DFT results

Fe2Si (diiron silicide) (space group #164) was studied in DFT-r2SCAN (remark: not an altermagnet), where its degree of spin polarisation of a current flowing in the best direction equals 0.00 %, its max. AM spin splitting equals 0.00 eV and its mean altermagnetic spin-splitting energy ⟨ΔE⟩ equals 0.000 eV. GaV2O4 (space group #141) was studied in r²SCAN+U, where its degree of spin polarisation of a current flowing in the best direction equals 85 %, its max. AM spin splitting equals 0.88 eV and its mean altermagnetic spin-splitting energy ⟨ΔE⟩ equals 0.095 eV.